First-principles data

triclinic ZnHgCdTe3 (#1)
functional: PET-MAD-S 1.6 (machine-learned potential)
cell volume: 394.3 Å³
number of formula units Z: 2

NiW (P4/mmm)
functional: SevenNet-l3i5 (machine-learned potential)
unit cell volume: 26.50 Å³
number of atoms in the cell: 2

trigonal Sr2MgSb2 (#164)
functional: HSE06
cell volume (5 atoms): 173.3 Å³

cubic IrNiScY (#216)
functional: r2SCAN
volume of the conventional unit cell (16 atoms): 286.4 Å³

tetragonal NbZrN2 (#123)
functional: LDA
unit cell volume: 43.31 Å³
number of formula units Z: 1

Cs2CdGeS4 (I-4)
functional: r2SCAN
conventional cell volume: 493.6 Å³
number of formula units Z: 2

zinc-blende BeS (#216)
functional: r2SCAN
unit cell volume (Z = 4): 115.4 Å³

monoclinic In3Cu3Ni4 (#10)
functional: MS1
remark: doubtful: the cell isn't fully relaxed
conventional cell volume (10 atoms): 148.5 Å³

ZrSnO4 (I41/amd)
functional: r2SCAN+D3(BJ)
unit cell volume (24 atoms): 314.2 Å³

α-Ti (P63/mmc)
functional: HSEsol
volume of the conventional unit cell: 33.44 Å³
number of atoms in the cell: 2
volume per atom: 16.72 Å³

MgZnSnIrSbO8 (P21)
functional: r2SCAN
cell volume V (Z = 2): 308.9 Å³
volume per atom: 11.88 Å³

rhombohedral ZrI2 (#148)
functional: r2SCAN+D3
unit-cell volume (hexagonal axes, Z = 18): 1850 Å³
volume per atom: 34.26 Å³

monoclinic TaCa4SbN6 (#5)
functional: PET-OMat-S+D3(BJ) (machine-learned potential)
conventional cell volume (24 atoms): 374.5 Å³

rhombohedral BiGaTe2 (#166)
functional: r2SCAN
cell volume (hexagonal axes, 12 atoms): 372.5 Å³

orthorhombic Zn3BeTe2S2 (#35)
functional: PBEsol
unit cell volume: 350.8 Å³
number of formula units Z: 2
volume per atom: 21.92 Å³

cubic Cu4NiU (#216)
functional: MACE-MPA-0 (machine-learned potential)
unit cell volume (24 atoms): 343.1 Å³
volume per atom: 14.30 Å³

tetragonal Ga3NP2 (#119)
functional: r2SCAN
volume of the unit cell (Z = 2): 203.4 Å³

tetragonal InAlN2 (#115)
functional: PBE
volume of the conventional unit cell: 52.56 Å³
number of formula units Z: 1
volume per atom: 13.14 Å³

monoclinic K4Rb4SeS3 (#6)
functional: PBEsol
unit cell volume (12 atoms): 388.8 Å³
volume per atom: 32.40 Å³

monoclinic C10H4N4S4 (#14)
functional: r2SCAN+rVV10
cell volume V (Z = 2): 557.9 Å³
volume per atom: 12.68 Å³

hexagonal ZnTe (#181)
functional: PBEsol
conventional cell volume (6 atoms): 150.9 Å³

Ni2Cu7 (Immm)
functional: r2SCAN
unit-cell volume: 201.0 Å³
number of atoms in the cell: 18

rock-salt AgCl (#225)
functional: PBEsol
cell volume (Z = 4): 161.8 Å³

MgPd2In3 (P6/mmm)
functional: PBEsol
unit cell volume (6 atoms): 125.1 Å³